Computed values

Task: estimate the DFT-r2SCAN result for GeMo2Ru2Si3 (P4mm, tetragonal) (on the lattice of Co2Mo2Si3Ge) (remark: doubtful: a label or description may not fit the structure that was computed).
Answer: mean distance between the Ru site and its first-shell neighbors 2.619 Å